Computed values

Cr3O4 in I41/amd by r2SCAN+U => root mean square atomic displacement (Cr, ∥ c, 298 K) 0.087 angstrom, rms vibrational amplitude of chromium in a direction perpendicular to c at 298 K 0.060 angstrom, root mean square atomic displacement (O, ∥ c, 298 K) 0.073 angstrom, rms vibrational amplitude of oxygen in a direction perpendicular to c at 298 K 0.067 angstrom
V4Zn5 in I4/mmm, No. 139 by DFT (r2SCAN) => root mean square atomic displacement (V, ∥ c, 298 K) 0.074 angstrom, rms vibrational amplitude of vanadium in a direction perpendicular to c at 298 K 0.073 angstrom, root mean square atomic displacement (Zn, ∥ c, 298 K) 0.094 angstrom, rms vibrational amplitude of zinc in a direction perpendicular to c at 298 K 0.086 angstrom
SrAu2Al2 in P4/nmm by DFT (r2SCAN) => root mean square atomic displacement (Sr, ∥ c, 298 K) 0.099 angstrom, rms vibrational amplitude of strontium in a direction perpendicular to c at 298 K 0.097 angstrom, root mean square atomic displacement (Au, ∥ c, 298 K) 0.107 angstrom, rms vibrational amplitude of gold in a direction perpendicular to c at 298 K 0.107 angstrom, root mean square atomic displacement (Al, ∥ c, 298 K) 0.107 angstrom, rms vibrational amplitude of aluminum in a direction perpendicular to c at 298 K 0.106 angstrom
LiDyP4O12 in C2/c by DFT (r2SCAN) => rms vibrational amplitude of Li in the a direction at 298 K 0.120 angstrom, root mean square displacement (RMSD) of Li along the crystallographic b axis at 298 K 0.102 angstrom, root mean square atomic displacement (Li, ∥ c, 298 K) 0.116 angstrom, rms vibrational amplitude of Dy in the a direction at 298 K 0.074 angstrom, root mean square displacement (RMSD) of Dy along the crystallographic b axis at 298 K 0.073 angstrom, root mean square atomic displacement (Dy, ∥ c, 298 K) 0.073 angstrom
ZnAl2Te4 in I-4 by r2SCAN+rVV10 => root mean square atomic displacement (Zn, ∥ c, 298 K) 0.125 angstrom, rms vibrational amplitude of zinc in a direction perpendicular to c at 298 K 0.122 angstrom, root mean square atomic displacement (Al, ∥ c, 298 K) 0.107 angstrom, rms vibrational amplitude of aluminum in a direction perpendicular to c at 298 K 0.111 angstrom, root mean square atomic displacement (Te, ∥ c, 298 K) 0.107 angstrom, rms vibrational amplitude of tellurium in a direction perpendicular to c at 298 K 0.108 angstrom
MgAl2Te2Se2 in P1, No. 1 by r2SCAN+rVV10 => rms vibrational amplitude of Mg in the a direction at 298 K 0.122 angstrom, root mean square displacement (RMSD) of Mg along the crystallographic b axis at 298 K 0.122 angstrom, root mean square atomic displacement (Mg, ∥ c, 298 K) 0.132 angstrom, rms vibrational amplitude of Al in the a direction at 298 K 0.114 angstrom, root mean square displacement (RMSD) of Al along the crystallographic b axis at 298 K 0.113 angstrom, root mean square atomic displacement (Al, ∥ c, 298 K) 0.109 angstrom
BaBe2Si2O7 in Pmn21 by DFT (r2SCAN) => rms vibrational amplitude of Si in the a direction at 298 K 0.060 angstrom, root mean square displacement (RMSD) of Si along the crystallographic b axis at 298 K 0.061 angstrom, root mean square atomic displacement (Si, ∥ c, 298 K) 0.062 angstrom, rms vibrational amplitude of O in the a direction at 298 K 0.077 angstrom, root mean square displacement (RMSD) of O along the crystallographic b axis at 298 K 0.081 angstrom, root mean square atomic displacement (O, ∥ c, 298 K) 0.079 angstrom
Ba2SiO4 in P21/m, No. 11 by DFT (r2SCAN) => rms vibrational amplitude of O in the a direction at 298 K 0.114 angstrom, root mean square displacement (RMSD) of O along the crystallographic b axis at 298 K 0.128 angstrom, root mean square atomic displacement (O, ∥ c, 298 K) 0.114 angstrom